First-principles data

Calculations on Ba6 S5 Te1 (C2/m) with M05-2X yield a theoretical direct gap E_g,dir of 5.101 eV.

With r2SCAN, we obtain for Dy1 Ga3 Ni2 (P6/mmm) an elastic constant C11 of 199 GPa, an elastic constant C12 of 92.5 GPa, an elastic constant C13 of 78.7 GPa, an elastic constant C33 of 244 GPa and an elastic constant C44 of 61.1 GPa.